DFT results

formula  symmetry  functional  theoretical band gap [eV]
CsAuO2  Cmcm, orthorhombic  HSE06+D3  3.42
MgZr2Hg3  P4/mmm, tetragonal  DFT-r2SCAN  0.00